DFT results

O7 Si2 Tl2 (space group C2/m)
functional: DFT-r2SCAN
total magnetic moment: 0.00 μB per formula unit

Fe2 Ge1 O4 (space group Fd-3m)
functional: r²SCAN+rVV10
total magnetic moment: 8.00 μB per formula unit

Co6ZnGaPb4 (space group P6/mmm)
functional: HSE12s
remark: doubtful: the cell isn't fully relaxed; another spin order may be lower
total magnetic moment: 11.62 μB per formula unit

Al4 Co1 Gd2 Ge2 (space group I4/mmm)
functional: DFT-r2SCAN
total magnetic moment: 0.00 μB per formula unit

F3 Fe1 Li2 O1 (space group P4_1)
functional: PBE+U
total magnetic moment: 0.00 μB per formula unit

CeIrAl4Sn2 (space group P4/mmm)
functional: PBEsol+SOC
remark: another spin order may be lower
total magnetic moment: 0.92 μB per formula unit

V4Ni4B2Si5 (space group I4/mmm)
functional: DFT-PBE
total magnetic moment: 0.00 μB per formula unit

Sb1 Sc1 Se3 (space group R3m)
functional: r²SCAN+rVV10
total magnetic moment: 0.00 μB per formula unit

BiBO3 (space group Cc)
functional: r²SCAN+rVV10
total magnetic moment: 0.00 μB per formula unit

Al1 Na1 O8 S2 (space group C2/m)
functional: DFT-r2SCAN
total magnetic moment: 0.00 μB per formula unit

La2 Mn1 S6 Zr1 (space group P2_1/c)
functional: DFT-r2SCAN
total magnetic moment: 0.00 μB per formula unit

Mn1 O8 Pb3 V1 (space group R3m)
functional: DFT-PBEsol
remark: another spin order may be lower
total magnetic moment: 2.00 μB per formula unit

Ca2 F7 La1 (space group I4/mmm)
functional: DFT-HSE06
total magnetic moment: 0.00 μB per formula unit

Sr2CrO4 (space group Fd-3m)
functional: r²SCAN+U
total magnetic moment: 2.00 μB per formula unit

Na3BP2O8 (space group C2/c)
functional: DFT-r2SCAN
total magnetic moment: 0.00 μB per formula unit

Cu3 Na1 S2 (space group C2/m)
functional: DFT-HSE06
total magnetic moment: 0.00 μB per formula unit

marcasite-type RuAs2
functional: DFT-PBE
total magnetic moment: 0.00 μB per formula unit

Fe1 Pt1 (space group Pm-3m)
functional: revPBE
remark: not the ground state
total magnetic moment: 3.42 μB per formula unit

Nd2Ti3O8Cl2 (space group Pbcn)
functional: r²SCAN+rVV10
remark: 4f moments left out
total magnetic moment: 0.00 μB per formula unit

Co4 Ir1 Pd1 Pt2 (space group P2/m)
functional: WC
remark: another spin order may be lower
total magnetic moment: 8.43 μB per formula unit

B2 H4 K2 O12 Si3 (space group Fdd2)
functional: r²SCAN+rVV10
total magnetic moment: 0.00 μB per formula unit

Ir1 Ni1 O4 (space group P2/c)
functional: DFT-r2SCAN
remark: doubtful; other calculations of this phase find no net moment
total magnetic moment: 0.80 μB per formula unit

As4 Cd1 Si2 Zn1 (space group I-42m)
functional: DFT-PBE
total magnetic moment: 0.00 μB per formula unit

As2 O5 Si1 (space group P2_1)
functional: HSEsol
total magnetic moment: 0.00 μB per formula unit

LaTeI (space group Pmmn)
functional: r²SCAN+rVV10
total magnetic moment: 0.00 μB per formula unit

Ca3 Sn1 Te4 (space group I4/mmm)
functional: r²SCAN+rVV10
total magnetic moment: 0.00 μB per formula unit

monoclinic CuMnO2
functional: PBE+U
remark: in its own antiferromagnetic order
total magnetic moment: 0.00 μB per formula unit

layered perovskite Sr2MoO4
functional: DFT-r2SCAN
total magnetic moment: 0.00 μB per formula unit

B18 Si1 W5 (space group P3m1)
functional: DFT-r2SCAN
total magnetic moment: 0.00 μB per formula unit

Co5 Ge2 (space group C2/m)
functional: DFT-r2SCAN
total magnetic moment: 7.78 μB per formula unit

Cs4 I2 Te1 (space group Cmmm)
functional: DFT-r2SCAN
total magnetic moment: 0.00 μB per formula unit

Au1 Mn1 S2 (space group P2/c)
functional: DFT (LDA)
remark: another spin order may be lower
total magnetic moment: 2.00 μB per formula unit